Calculated properties

DFT (r2SCAN) run on L12 TaRh3 [Pm-3m], (221) surface finished: work function Φ = 4.5 eV
DFT (r2SCAN) run on AgSnBi(112̄0) [R3̄m], 4.5 Å thin film finished: work function Φ = 4.4 eV
DFT (r2SCAN) run on TbCu₄Ag(100) [F4̄3m], terminated by Ag over 2 Cu finished: work function Φ = 4.3 eV
r2SCAN+rVV10 run on BaAg2VSe3S [P1], (1-11) surface, ending in Se over Se and BaAg2V finished: work function Φ = 5.1 eV
hybrid DFT (HSE06) run on Ti₂IrSi₂(100) [P4/mbm], 9.1 Å thin film finished: work function Φ = 4.3 eV
DFT (r2SCAN) run on La₃Ni₄(022̄1) [R3̄], non-spin-polarized finished: work function Φ = 2.4 eV
DFT (r2SCAN) run on Sc2Rh3Ge5 [C2/c], (001) surface finished: work function Φ = 4.4 eV
DFT (r2SCAN) run on VNi₂P₃(031) [Pnma], non-spin-polarized finished: work function Φ = 5.0 eV